Compound; Symmetry; Method; N(EF) [per eV per atom]
Pd13Sb2; P-1; r2SCAN; 0.57
YSc2Pt9; P4/mmm; r2SCAN; 0.74
GaY2Si2; C2/m; r2SCAN; 0.37
Zn3CuNi5; P-62m; r2SCAN; 0.65
Mg14CoSn; P-6m2; r2SCAN; 0.36
CuPd2Zr3; P4/mmm; r2SCAN; 1.05
Ag2Au3Zn7; P2/m; r2SCAN; 0.22
AlPtNi2; P4/mmm; r2SCAN; 0.45